Computed values

| Formula | Symmetry | Case | Theory | Result |
|---|---|---|---|---|
| Sc3Pd2Cu | P4/mmm, #123 | - | PBEsol+DMFT | largest lasting magnetic moment of any d shell in the paramagnetic regime 0.023 μ_B; largest instantaneous d-shell magnetic moment 0.738 μ_B; quasiparticle mass renormalisation 1.004 |
| BiNiO3 | R3 | at 300 K | r²SCAN+U | lattice thermal conductivity κ_L of an individual 100 nm crystallite along the a axis 3.2 W/mK; lattice thermal conductivity along the b axis within a single 100 nm grain 3.2 W/mK; c-axis lattice thermal conductivity of a single 100 nm grain 2.8 W/mK |